Simulation summary

1. CaLaY2Se4 (P2/m): r²SCAN+rVV10 unscreened plasma energy of the conduction electrons 4.48 eV, minimum Drude plasma frequency over polarization directions 4.24 eV, lowest bulk plasmon energy 2.37 eV, transparency bandwidth above the plasmon resonance 0.00 eV, quasi-static Q_LSPR (−ε_1/ε_2) at 633 nm 0.72, α_s (opaque sample) 43 %
2. Hf5NiSn3 (P6_3/mcm): r²SCAN unscreened plasma energy of the conduction electrons 3.09 eV, minimum Drude plasma frequency over polarization directions 2.23 eV, α_s (opaque sample) 47 %, visible light transmission (VLT) through a 10 nm film 26 %, average interband ε₂ between 800 and 2500 nm 30
3. CaPdCuGe2 (I-4m2): r²SCAN unscreened plasma energy of the conduction electrons 5.74 eV, minimum Drude plasma frequency over polarization directions 5.33 eV, lowest bulk plasmon energy 14.08 eV, quasi-static Q_LSPR (−ε_1/ε_2) at 633 nm 0.40, α_s (opaque sample) 40 %, visible light transmission (VLT) through a 10 nm film 50 %
4. Ti3Co2Pd (P4/mmm): r²SCAN unscreened plasma energy of the conduction electrons 3.35 eV, minimum Drude plasma frequency over polarization directions 1.08 eV, lowest bulk plasmon energy 14.31 eV, α_s (opaque sample) 44 %, visible light transmission (VLT) through a 10 nm film 28 %, hyperbolic bandwidth 0.00 eV
5. Ba3Ag2Ga2 (C2/m): r²SCAN unscreened plasma energy of the conduction electrons 2.73 eV, minimum Drude plasma frequency over polarization directions 2.06 eV, lowest bulk plasmon energy 8.88 eV, quasi-static Q_LSPR (−ε_1/ε_2) at 633 nm 0.19, α_s (opaque sample) 48 %, visible light transmission (VLT) through a 10 nm film 42 %
6. Pd2AgZn5 (I4/mmm): r²SCAN unscreened plasma energy of the conduction electrons 8.24 eV, minimum Drude plasma frequency over polarization directions 8.17 eV, lowest bulk plasmon energy 11.68 eV, quasi-static Q_LSPR (−ε_1/ε_2) at 633 nm 2.5, α_s (opaque sample) 20 %, visible light transmission (VLT) through a 10 nm film 46 %
7. VPdPt2 (I4/mmm): r²SCAN unscreened plasma energy of the conduction electrons 4.64 eV, minimum Drude plasma frequency over polarization directions 3.45 eV, lowest bulk plasmon energy 22.22 eV, quasi-static Q_LSPR (−ε_1/ε_2) at 633 nm 0.04, α_s (opaque sample) 33 %, visible light transmission (VLT) through a 10 nm film 11 %